DFT results

Within PBE0, MgLa2GeO6 (R-3) is found to have a lowest optical phonon at the zone centre (negative if imaginary) of 36.65 cm⁻¹. Within r²SCAN+U, MnAmSe$_{2}$O$_{6}$Cl (P-1) is found to have an electrons per atom (filled shells, Se 4p) of 2.1, a band centre from the valence band top (filled shells, Se 4p) of -6.12 eV, an electrons per atom (filled shells, Cl 3p) of 5.6, a band centre from the valence band top (filled shells, Cl 3p) of -3.02 eV, an electrons per atom (filled shells, O 2p) of 4.8 and a band centre from the valence band top (filled shells, O 2p) of -4.06 eV.